Computed values

PdRhO2 (R-3m)
functional: r2SCAN
Fermi-level DOS projected onto Pd 4d orbitals (per eV per Pd atom): 0.32
Fermi-level DOS projected onto Rh 4d orbitals (per eV per Rh atom): 0.063
Fermi-level DOS projected onto O 2p orbitals (per eV per O atom): 0.039

KTlTa2Te2O12 (Imm2), (211) surface
functional: r2SCAN
remark: may be polar
surface energy σ: 1.19 J m⁻²

Fe2Pt (Immm)
functional: r2SCAN with spin–orbit coupling
net spin magnetization: 1.87 T

(01-18) TiW3 surface (R-3m, #166)
functional: r2SCAN
surface energy σ: 3.04 J m⁻²

c-boron nitride, applied [110]–[001] shear of +0.75%
functional: non-SCC DFTB (tight binding)
lowest ω_opt(Γ) (< 0 if imaginary): 854.3 1/cm

Mg2SiSe4 (I-42m, #121)
functional: r2SCAN
ordinary index of refraction n_o (E ⊥ c): 2.149
refractive index for light polarized along the c axis: 2.152

SrGaTeO5 (C2/c, #15)
functional: r2SCAN
E_f: -1.93 eV/atom

Pb2Sn2Se2STe (Cm, #8), (001) in-plane biaxial strain of +2%
functional: HSE06
theoretical electronic band gap: 0.55 eV

(101) chalcopyrite BeGeN2 surface, terminated by half a layer of N, with Be beneath
functional: r2SCAN
surface energy σ: 3.42 J m⁻²

CoNi2Pt6 (Fmmm, #69)
functional: r2SCAN
elastic stiffness constant C44: 118 GPa
elastic stiffness constant C55: 140 GPa
elastic stiffness constant C66: 117 GPa

PuPdSn (P63/mmc)
functional: r2SCAN
unsigned on-site spin magnetic moment (Pu, w/ SOC): 4.86 Bohr magnetons

defect chalcopyrite zinc gallium selenide
functional: r2SCAN
Kurtz–Perry effective second-harmonic generation coefficient d_KP: 30.3 pm/V
maximum SHG coefficient d for parallel pump and harmonic polarizations: 41.4 pm/V
Miller's delta: 0.161 pm/V

HfVS4 (P2/m, #10)
functional: rVV10
lowest ω_opt(Γ) (< 0 if imaginary): 39.96 1/cm

YBi4S7 (Cm, #8)
functional: r2SCAN+rVV10
mean atomic volume: 25.6 A^3/atom

TaNb4VC3 (Cm, #8)
functional: PBEsol
E_f: -0.54 eV/atom

A15 V3Sn, (001) in-plane biaxial strain of +0.5%
functional: r2SCAN
electronic density of states near the Fermi level (within about 0.2 eV): 1.403 states/eV per atom
total energy per atom referenced to zero strain: 0.731 meV per atom
average in-plane stress (tensile positive): 1.375 GPa

La3YS6 (R-3, #148), electron carriers
functional: r2SCAN with spin–orbit coupling
maximum PF/τ at 300 K: 12 ×10¹⁰ W/(m K² s)
maximum PF/τ at 600 K: 15 ×10¹⁰ W/(m K² s)
maximum PF/τ at 900 K: 15 ×10¹⁰ W/(m K² s)

BaSc2Si3O10 (P2_1/m, #11)
functional: r2SCAN shifted to the HSE06 gap
long-wavelength refractive index: 1.75
high-frequency dielectric constant: 3.05
refractive index at 589 nm: 1.76
optical birefringence (λ → ∞): 0.037
refractive-index anisotropy at 589 nm: 0.040
constringence: 58

AgCuCdSiS4 (I-4, #82), vanadium substituting for copper
functional: HSE06
(+2/+1) double donor level above the valence band: 0.32 eV
(+2/+1) double donor level below the conduction band: 1.79 eV
(+1/0) donor level above the valence band: 2.11 eV
(+1/0) donor level below the conduction band: 0.00 eV

(011) K2MnP2S6 surface (P2_1/c, #14), KS2-terminated, with K beneath
functional: r2SCAN+rVV10
mean of the two principal surface stresses (tension positive): 0.2 N/m

β-platinum(IV) oxide, ε_[001] = -3%, uniaxial
functional: SG4
theoretical direct band gap: 0.939 eV

C15H12N2O2S (P2_1, #4)
functional: r2SCAN+rVV10
energy above the convex hull: 210 meV per atom
cohesive energy (E_coh): 5.18 eV/atom
mass per unit volume: 1.49 g/cm³

FeTh2Se5 (C2/c, #15)
functional: r2SCAN
DOS effective mass m_d* of the conduction band: 7.5 m₀
conduction band effective density of states N_c at 300 K: 5.2e+20 cm^-3
energy offset of the next same-spin conduction band: 0.02 eV
effective hole mass: 3.9 m₀
hole DOS effective mass: 6.5 m₀
N_V (300 K): 4.1e+20 cm^-3

Ba2SrWO6 (Fm-3m)
functional: r2SCAN
E_f: -2.97 eV/atom

BaCu3In2 (Cmcm, #63)
functional: r2SCAN
Fermi-level DOS projected onto Ba 5d orbitals (per eV per Ba atom): 0.60
Fermi-level DOS projected onto Cu 3d orbitals (per eV per Cu atom): 0.098
Fermi-level DOS projected onto In 5s orbitals (per eV per In atom): 0.056
Fermi-level DOS projected onto In 5p orbitals (per eV per In atom): 0.60

MgBeGe2As4 (I-4, #82)
functional: PET-OMAD-S (machine-learned potential)
E_f: -0.16 eV/atom

MnUTe3 (Cmcm, #63)
functional: r2SCAN+rVV10
occupied Te 5s band center relative to the Fermi level: -11.13 eV
occupation n_5p per Te atom: 4.5
occupied Te 5p band center relative to the Fermi level: -2.77 eV

Yb2AlSi2 (P4/mbm, #127)
functional: r2SCAN
remark: metallic, and in good metals electrons carry most of the heat
ratio of bulk modulus to shear modulus: 1.19
speed of sound (longitudinal): 4.75 km/s
shear sound velocity: 2.99 km/s
average speed of sound: 3.29 km/s
Debye temperature: 361 K
minimum lattice thermal conductivity: 0.81 W/(m·K)

Hf3ZrNi4Ga2Sb2 (C2, #5), ε_[001] = +2.4%, uniaxial
functional: PBEsol
mean atomic volume: 17.6 A^3/atom

(100) arsenopyrite-type rhodium diphosphide surface (P2_1/c, #14), 10.6 Å thick
functional: r2SCAN
surface energy σ: 1.19 J m⁻²

BaZnSn (P-6m2, #187)
functional: r2SCAN
wavelength at the reflectance minimum: 550 nm
reflectance R(λ_dip): 32 %

TaVGa (Imma, #74)
functional: r2SCAN-L
remark: doubtful: it includes the strain energy of another functional's geometry
E_f: -0.24 eV/atom